DFT results

Pb4ZrTi3O12 [I4mm, tetragonal] by DFT-HSE06 => unit cell volume (40 atoms) 552.4 Å³
YTa2Ru3 [P4/mmm, tetragonal] by DFT-r2SCAN => unit cell volume (6 atoms) 103.4 Å³, volume per atom 17.23 Å³
Zn3In [R-3m, rhombohedral] by DFT-PBEsol => unit cell volume (hexagonal axes) 207.7 Å³, number of formula units Z 3
BaRuO2N [P4/mmm] by r2SCAN+rVV10 => unit cell volume (10 atoms) 127.7 Å³
CoNiSi2 [Pmc2_1, orthorhombic] by GFN1-xTB (tight binding) => unit cell volume 103.7 Å³, number of atoms in the cell 8
PbSi2N4 [P2_1/m, monoclinic] by DFT-r2SCAN => unit cell volume 181.1 Å³, number of formula units Z 2
CaZnTe2 [P-31m] by DFT (LDA) => unit cell volume 316.4 Å³, number of atoms in the cell 12, volume per atom 26.37 Å³
cubic perovskite PbZrO3 by AM05 => unit cell volume 70.96 Å³, number of formula units Z 1